Q: What does DFT-r2SCAN give for V_{Bi} (q = 0) in BiAlO3 in #160 (Bi-rich) (remark: Another defect let the crystal relax to a form that is 3 meV per atom lower, so the crystal is unstable at 0 K, and these numbers are for the undistorted form)?
A: The energy of formation with atoms fixed at their unrelaxed positions is 8.22 eV.

Task: estimate the DFT-r2SCAN result for filled skutterudite YFe4P12.
Answer: plasma frequency 1.60 eV, root mean square (RMS) electron velocity on the Fermi surface 1.73 ×10⁵ m/s and ρ_0λ product 38.7 ×10⁻¹⁶ Ω m²

Q: What does DFT-r2SCAN give for crystalline AlOs on amorphous HfO2 with 2 O/nm² between them (remark: a learned potential made the glass)?
A: The work function of the separated electrode is 4.671 eV and the work of adhesion W_ad for rigid separation is 2.568 J m⁻².

Task: estimate the DFT-r2SCAN result for Ta2Mo2C3 in #12.
Answer: mean Bader atomic volume of tantalum 11.9 Å³, mean Bader atomic volume of molybdenum 14.3 Å³ and mean Bader atomic volume of carbon 10.3 Å³

Task: estimate the r2SCAN+rVV10 result for Cs3Pd2Br7 in #139.
Answer: electron effective mass in the ab plane 0.85 m₀ and m_e* along c 40 m₀

Task: estimate the r2SCAN + spin-orbit coupling result for LaAg(SeO4)2 in #164.
Answer: magnitude of the valence-band spin splitting 0.00 meV, valence-band spin-splitting coefficient α 0.00 eV Å, SOC-induced conduction-band spin splitting 0.00 meV and conduction band spin splitting parameter α_c 0.00 eV Å

Q: What does r2SCAN+rVV10 give for Sr3Rh2Sb4 in #12?
A: The reflectance (λ = 450 nm) is 40 %, the reflectance (λ = 550 nm) is 46 %, the reflectance (λ = 633 nm) is 48 % and the reflectance (λ = 650 nm) is 48 %.

Q: What does HSE12 give for TiAl in Fd-3m (remark: doubtful; without LO-TO splitting)?
A: The highest Γ-point phonon frequency is 294 cm⁻¹.